First-principles data

LDA run on PdCeAs [#194] finished: net magnetic moment = 0.95 μB per formula unit
r²SCAN run on IrPdAgF6 [#102] finished: net magnetic moment = 0.00 μB per formula unit